Calculated properties

| Compound | Symmetry | Functional | Result |
|---|---|---|---|
| Ge3Si3N8 | P-6 | HSE06 | unit cell volume 157.6 Å³; number of formula units Z 1; volume per atom 11.26 Å³ |
| tetragonal germanium(IV) sulfide | I-42d | HSE06 | volume of the conventional unit cell 294.8 Å³; number of formula units Z 4 |
| MoTi2NbC4 | Cmm2 | PBEsol | unit cell volume 171.3 Å³; number of formula units Z 2 |
| Rh6HfGe3P | P-6m2 | r2SCAN | conventional cell volume (Z = 1) 161.2 Å³ |
| B2 RhSc | - | r2SCAN | unit cell volume 33.08 Å³; number of formula units Z 1; volume per atom 16.54 Å³ |
| Al3Ru | P6_3/mmc | rSCAN | volume of the unit cell (Z = 2) 121.5 Å³; volume per atom 15.18 Å³ |
| SnCuLu | P6_3mc | r2SCAN | cell volume (6 atoms) 122.4 Å³; volume per atom 20.40 Å³ |
| Ti4N3 | I4/mmm | PBEsol | unit cell volume 147.6 Å³; number of formula units Z 2 |
| SnPN3 | Amm2 | PBEsol | cell volume V 137.6 Å³; number of atoms in the cell 10; volume per atom 13.76 Å³ |
| thallium indium disulfide | R3m | SCAN | cell volume (hexagonal axes) 288.4 Å³; number of formula units Z 3 |
| RhRu | P-6m2 | PBEsol | unit cell volume (Z = 1) 26.83 Å³ |
| AlGa2ZnBa | I-4m2 | r2SCAN | unit cell volume (Z = 2) 221.0 Å³ |
| ScInSb2 | C2221 | r2SCAN+rVV10 | cell volume 402.2 Å³; number of atoms in the cell 16 |
| BaTh5P6 | P-3m1 | r2SCAN | volume of the unit cell 320.3 Å³; number of formula units Z 1 |
| In3Ga2ScN6 | C2/m | PET-OMAD-S+D3(BJ) (machine-learned potential) | cell volume V 265.8 Å³; number of atoms in the cell 24 |
| Al4NiMn3 | Pmmm | r2SCAN | cell volume V 106.2 Å³; number of atoms in the cell 8 |
| C4H12Si | Pnma | r2SCAN+rVV10 | volume of the conventional unit cell 620.8 Å³; number of formula units Z 4 |
| wolframite-type scandium niobate | P2/c | r2SCAN+D3(BJ)-ATM | unit cell volume (Z = 2) 138.8 Å³; volume per atom 11.57 Å³ |
| Ba2Ge2VO7Cl | P4bm | r2SCAN+U | unit cell volume 424.1 Å³; number of formula units Z 2 |
| HfWV2O8 | Pmmm | PBEsol | volume of the conventional unit cell (12 atoms) 131.1 Å³ |
| NaIO2F2 | Cmcm | r2SCAN+rVV10 | unit cell volume (Z = 4) 362.4 Å³; volume per atom 15.10 Å³ |
| NaZr4Al3C5Sb2 | P-6m2 | r2SCAN | cell volume (Z = 1) 230.9 Å³; volume per atom 15.39 Å³ |
| Hg4ZnS5 | I-4m2 | PBEsol | cell volume (20 atoms) 480.1 Å³ |
| iron(II) aluminate | I4_1/amd | r2SCAN | cell volume (Z = 4) 269.1 Å³; volume per atom 9.610 Å³ |